We ran r2SCAN on tetragonal scandium rhodium platinum boride (ScRh$_{2}$PtB) in P4/mmm, no. 123 and found that its unit-cell volume (Z = 1) is 70.22 Å³. We ran PET-MAD-S 1.6+D3(BJ) (machine-learned potential) on triclinic C$_{6}$H$_{8}$F$_{4}$Hg$_{2}$N$_{2}$ in P$\bar{1}$, no. 2 and found that its volume of the unit cell is 217.9 Å³ and its number of formula units Z is 1.